First-principles data

compound  space group  method  remark  result
CMnNb  I4̄m2  PBEsol  another spin order may be lower  net magnetic moment 1.99 μB per formula unit
Fe₂Hf₄IrRh  P4/mmm  r²SCAN  another spin order may be lower  magnetic moment per formula unit 2.01 μB